Computed values

At the DFT (PBEsol) level, FeNiB2 (No. 26) shows a cell volume (8 atoms) of 61.78 Å³. According to r2SCAN meta-GGA, tetragonal GeP (I4mm) has a cell volume (Z = 2) of 71.52 Å³. At the DFT (PBEsol) level, spinel Y2CdSe4 (No. 227) shows a cell volume (Z = 8) of 1569 Å³. At the DFT (PBEsol) level, LiCu3 (No. 166) shows a cell volume (hexagonal axes) of 136.6 Å³ and a number of formula units Z of 3. According to r2SCAN meta-GGA, Mn4Fe5Co (No. 129) has a cell volume of 247.8 Å³ and a number of atoms in the cell of 20. At the MACE-MPA-0 (machine-learned potential) level, InGa2Al2As2P3 (Cm) shows a cell volume of 457.8 Å³, a number of formula units Z of 2 and a volume per atom of 22.89 Å³. At the vdW-DF-cx level, LuIrSi3 (I4mm) shows a cell volume of 167.4 Å³, a number of atoms in the cell of 10 and a volume per atom of 16.74 Å³. At the r2SCAN meta-GGA level, L10 NiCu (P4/mmm) shows a cell volume of 21.79 Å³ and a number of atoms in the cell of 2.